Calculated properties

| crystal | symmetry | method | result | experimental value |
|---|---|---|---|---|
| Ca3Ta2O8 | Cmce | r2SCAN shifted to the HSE06 gap | refractive index at long wavelengths 1.82; electronic permittivity 3.30; refractive index at 589 nm 1.84; birefringence at long wavelengths 0.032; birefringence at 589 nm 0.033; Abbe number 45 | - |
| rhombohedral SrPb2Br6 (strontium lead bromide) | R-3m | r2SCAN shifted to the HSE06 gap + SOC | refractive index at long wavelengths 2.08; electronic permittivity 4.35; refractive index at 589 nm 2.20; birefringence at long wavelengths 0.101; birefringence at 589 nm 0.125; Abbe number 12 | - |
| monoclinic CaFe2Cl8 (calcium iron chloride) | C2/c | r2SCAN+U+rVV10 shifted to the HSE06 gap | refractive index at long wavelengths 1.80; electronic permittivity 3.22; refractive index at 589 nm 1.86; birefringence at long wavelengths 0.058; birefringence at 589 nm 0.077; Abbe number 15 | - |
| monoclinic CsGeI2Br | Cm | r2SCAN+rVV10 shifted to the HSE06 gap | refractive index at long wavelengths 2.55; electronic permittivity 6.52; refractive index at 589 nm 3.05; birefringence at long wavelengths 0.510; birefringence at 589 nm 0.961; onset of direct absorption at 1 per μm 1.21 eV | - |
| rhombohedral LaY3Al4O12 (lanthanum yttrium aluminum oxide) | R32 | r2SCAN shifted to the HSE06 gap | refractive index at long wavelengths 1.94; electronic permittivity 3.77; refractive index at 589 nm 1.97; birefringence at long wavelengths 0.039; birefringence at 589 nm 0.040; Abbe number 55 | - |
| monoclinic Cd2Rb2Te2S | C2/m | r2SCAN+rVV10 shifted to the HSE06 gap | refractive index at long wavelengths 2.32; electronic permittivity 5.37; refractive index at 589 nm 2.54; birefringence at long wavelengths 0.102; birefringence at 589 nm 0.180; onset of direct absorption at 1 per μm 2.53 eV | - |
| Cs3UNp2Se6 | C2/m | r2SCAN+rVV10 shifted to the HSE06 gap | refractive index at long wavelengths 2.64; electronic permittivity 6.95; refractive index at 589 nm 2.34; birefringence at long wavelengths 0.636; birefringence at 589 nm 0.256; onset of direct absorption at 1 per μm 0.98 eV | - |
| tetragonal barium manganese fluoride | I41/amd | r2SCAN+U shifted to the HSE06 gap | refractive index at long wavelengths 1.43; electronic permittivity 2.06; refractive index at 589 nm 1.44; birefringence at long wavelengths 0.022; birefringence at 589 nm 0.024; Abbe number 74 | BaMnF4 (Cmc21): refractive index 1.48 (at 589 nm, least principal value) |